Simulation summary

hybrid DFT (HSE06) predicts that Li2YInBr6 (R3) has a computed band-gap energy of 3.96 eV.
r2SCAN-L predicts that PdNi6Sn4 intermetallic (No. 156) (remark: doubtful: it includes the strain energy of another functional's geometry) has an E_f of -0.11 eV per atom.